First-principles data

Crystal & System & Functional & Remark & Enthalpy of solution at saturation [eV] & Change in volume on solute incorporation [Å³ per solute atom] \\
\hline
WC-type molybdenum monophosphide & indium dissolved at low concentration & r²SCAN & it replaces P & 2.23 & 9.6 \\